## orthorhombic MoCrNi6 (No. 69)
r2SCAN+SOC results
orbital moment of Mo for a-axis magnetisation: -0.004 Bohr magnetons

## hexagonal Zr3FeAl3Ge2 (No. 189)
r2SCAN+SOC results
orbital magnetic moment of zirconium with spins along [210]: 0.000 Bohr magnetons